| Compound | Space group | System | Functional | Remark | Electronic specific-heat coefficient γ [mJ/(mol K²)] |
|---|---|---|---|---|---|
| HfVSe3Te | Pm | - | PBEsol+DMFT | - | 41.718 |
| SmFeGa | P4/nmm | using the SmFeSi cell parameters | PBEsol+DMFT | - | 25.881 |
| Ca2RuCuZn6 | C2/m | - | PBEsol+DMFT | - | 13.01 |
| B2 NiGa | Pm-3m | - | PBEsol+DMFT | - | 2.120 |
| IrCo4Ag3(11-20) | P3m1 | 4.0 Å thick | PBEsol+DMFT | - | 211.12 |
| Fe5Ir4 | I4/mmm | applied [110]–[001] shear of +2.4% | PBEsol+DMFT | not the ground state | 62.343 |
| TiWNiAl5 | P2 | - | PBEsol+DMFT | - | 13.480 |
| CaCoPtSi2 | I-4m2 | - | PBEsol+DMFT | - | 12.960 |
| MgPt4PdSb | P4/mmm | - | PBEsol+DMFT | - | 5.264 |
| Sc2TaNbGe2 | P-4m2 | - | PBEsol+DMFT | - | 19.026 |
| CaScNi2Al4 | Amm2 | (010) surface, 4.0 Å film | PBEsol+DMFT | - | 13.064 |
| NbCu7 | Fm-3m | using the CrCu7 cell parameters | PBEsol+DMFT | - | 36.664 |
| PdCo2Pt5Ni2 | P2/m | - | PBEsol+DMFT | - | 126.4 |
| Nb3B2 | P4/mbm | uniaxial [110] strain of +2% | PBEsol+DMFT | - | 3.155 |
| IrRhCu2 | P4mm | - | PBEsol+DMFT | - | 9.560 |
| MgRuO4 | P2/c | - | PBEsol+DMFT | - | 13.416 |